First-principles data

sodium iodide (NaI) in P6₃/mmc by PBE+D3(BJ) → cell volume V (Z = 2) 158.6 Å³
Zr₂GeSi₃ in C2 by PET-OMat-S (machine-learned potential) → unit cell volume 205.9 Å³, number of formula units Z 2
Hf₄Zr₂SeS in Amm2 by HSE06 → unit cell volume 313.7 Å³, number of formula units Z 2
InGaAl2N4 in C2/m by r2SCAN → unit cell volume 154.7 Å³, number of atoms in the cell 16
BSi₂P in I-42d by HSE12 → unit cell volume (16 atoms) 240.1 Å³
B1 aluminum monophosphide by PBEsol+D3 → volume of the unit cell 126.1 Å³, number of formula units Z 4, volume per atom 15.76 Å³
ScAsTe in Pnma by PBEsol → cell volume (12 atoms) 258.5 Å³
Sc4ZrAg5 in P4/mmm by vdW-DF3-opt1 → cell volume V 194.1 Å³, number of formula units Z 1, volume per atom 19.41 Å³
B33 PdZr by BLYP → unit cell volume (8 atoms) 161.0 Å³
CuPS₃ in P4₂/mnm by r2SCAN → unit-cell volume 421.4 Å³, number of atoms in the cell 20
Mg₂Hg₂S₃Te in P4mm by PBEsol → cell volume V 176.2 Å³, number of formula units Z 1
InGaAsN in R3m by PBE → unit cell volume (hexagonal axes) 237.5 Å³, number of atoms in the cell 12
LaInSe₂ (lanthanum indium selenide) in Pmn2₁ by PBEsol → unit cell volume (8 atoms) 206.7 Å³
MoW₂B₆ (molybdenum tungsten boride) in R-3m by PET-MAD-S 1.6 (machine-learned potential) → unit cell volume (hexagonal axes, 27 atoms) 236.0 Å³
La₃Ir₂Sn₇ intermetallic in Cmmm by r2SCAN → conventional cell volume 618.7 Å³, number of atoms in the cell 24
Sr₂Y₂O₅ (strontium yttrium oxide) in P2₁/m by r2SCAN → unit cell volume 1098 Å³, number of atoms in the cell 72
Nb₅VN₆ (niobium vanadium nitride) in P-6 by PBEsol → volume of the conventional unit cell 130.3 Å³, number of formula units Z 1
LaTi2O5F in Cm by r2SCAN → unit cell volume (18 atoms) 241.6 Å³
PN2Cl5 in P1 by r2SCAN+D3(BJ) → cell volume V 208.1 Å³, number of formula units Z 1, volume per atom 26.01 Å³
PtNi intermetallic in Pmmn by PBEsol → conventional cell volume 51.71 Å³, number of atoms in the cell 4, volume per atom 12.93 Å³
FeNiSi₂ (iron nickel silicide) in P2₁ by PET-OMat-S (machine-learned potential) → cell volume V (Z = 2) 88.32 Å³, volume per atom 11.04 Å³
TiP2Se2S4 in Fdd2 by r2SCAN → unit cell volume 2007 Å³, number of atoms in the cell 72
CuAlSi in P63/mmc by r2SCAN → unit cell volume 83.22 Å³, number of atoms in the cell 6
LaBiFe2O6 in R3 by PBE → unit cell volume (hexagonal axes, Z = 3) 376.8 Å³
CaPb(CO3)2 in R-3 by r2SCAN+rVV10 → unit-cell volume (hexagonal axes) 396.6 Å³, number of atoms in the cell 30
BiInSi₂O₇ in C2 by PBEsol → cell volume (22 atoms) 281.9 Å³, volume per atom 12.81 Å³
thallium bismuth diselenide (TlBiSe₂) in R-3m by r2SCAN → unit cell volume (hexagonal axes, 12 atoms) 362.2 Å³
caesium dithionate (Cs₂S₂O₆) in P6₃mc by r2SCAN+rVV10 → unit cell volume 384.8 Å³, number of atoms in the cell 20
CoCdB2 in Amm2 by PBEsol (remark: doubtful) → unit cell volume 85.58 Å³, number of formula units Z 2, volume per atom 10.70 Å³
Rb₂GeTe₅ in I4/mcm by r2SCAN+rVV10 → conventional cell volume (Z = 4) 1147 Å³
IrGe (iridium germanide) in Cmc2₁ by r2SCAN → conventional cell volume 385.9 Å³, number of atoms in the cell 24
CdZnSn₂Sb₄ (cadmium zinc tin antimonide) in I-4 by PBEsol → volume of the conventional unit cell 521.5 Å³, number of formula units Z 2